First-principles data

formula	symmetry	theory	result
MoCo₃Ni₄	I4/mmm	PET-OMat-S (machine-learned potential)	second-order elastic constant C44 135.0 GPa; ν (Hill average) 0.297; longitudinal sound speed in the polycrystalline material 6.063 km/s; isotropic aggregate VS 3.256 km/s; Debye temperature ΘD from the average sound velocity 482.4 K
Cs₂SnCl₅I	I4mm	PET-MAD-S 1.6+D3(BJ) (machine-learned potential)	second-order elastic constant C44 10.14 GPa; ν (Hill average) 0.269; longitudinal sound speed in the polycrystalline material 2.477 km/s; isotropic aggregate VS 1.393 km/s; Debye temperature ΘD from the average sound velocity 143.5 K
Ga₄P₃Bi	I4̄2m	GFN1-xTB (tight binding)	second-order elastic constant C44 35.66 GPa; ν (Hill average) 0.288; longitudinal sound speed in the polycrystalline material 4.496 km/s; isotropic aggregate VS 2.453 km/s; Debye temperature ΘD from the average sound velocity 275.9 K
Mn3Ni	P-6m2	MACE-MPA-0 (machine-learned potential)	second-order elastic constant C44 59.74 GPa; highest phonon frequency at q = 0 for the cell used in the calculation 253.8 cm^-1; ν (Hill average) 0.302; longitudinal sound speed in the polycrystalline material 5.640 km/s; isotropic aggregate VS 3.002 km/s; Debye temperature ΘD from the average sound velocity 448.3 K
Sc₅Ag₄Cd	P4/mmm	HSE06	second-order elastic constant C44 54.07 GPa; ν (Hill average) 0.302; longitudinal sound speed in the polycrystalline material 4.559 km/s; isotropic aggregate VS 2.429 km/s; Debye temperature ΘD from the average sound velocity 294.7 K
PtCoCu₂Al₆	P3m1	EAM (force field)	second-order elastic constant C44 17.33 GPa; ν (Hill average) 0.436; longitudinal sound speed in the polycrystalline material 4.252 km/s; isotropic aggregate VS 1.435 km/s; Debye temperature ΘD from the average sound velocity 193.6 K
MoPt₄Ni₄	I4/mmm	PET-OMat-S (machine-learned potential)	second-order elastic constant C44 111.2 GPa; ν (Hill average) 0.330; longitudinal sound speed in the polycrystalline material 4.677 km/s; isotropic aggregate VS 2.356 km/s; Debye temperature ΘD from the average sound velocity 329.3 K
Sc₂Au₃Ag	P4mm	PET-OMAD-S (machine-learned potential)	second-order elastic constant C44 61.94 GPa; ν (Hill average) 0.322
Co₄IrNiAl₆	P4mm	SevenNet-l3i5 (machine-learned potential)	second-order elastic constant C44 97.77 GPa; ν (Hill average) 0.310; longitudinal sound speed in the polycrystalline material 6.015 km/s; isotropic aggregate VS 3.155 km/s; Debye temperature ΘD from the average sound velocity 458.4 K
CdHgZn₃Se₅	R3m	Stillinger-Weber (force field)	second-order elastic constant C44 21.13 GPa; ν (Hill average) 0.309; longitudinal sound speed in the polycrystalline material 3.982 km/s; isotropic aggregate VS 2.093 km/s; Debye temperature ΘD from the average sound velocity 239.3 K
Sr3Ca3GeS8	R-3m	SevenNet-0 (machine-learned potential)	second-order elastic constant C44 31.34 GPa; ν (Hill average) 0.276; longitudinal sound speed in the polycrystalline material 5.359 km/s; isotropic aggregate VS 2.980 km/s; Debye temperature ΘD from the average sound velocity 333.1 K
Zr3TaC2N2	R-3m	PET-OMat-S (machine-learned potential)	second-order elastic constant C44 175.0 GPa; ν (Hill average) 0.241; longitudinal sound speed in the polycrystalline material 7.229 km/s; isotropic aggregate VS 4.220 km/s; Debye temperature ΘD from the average sound velocity 606.9 K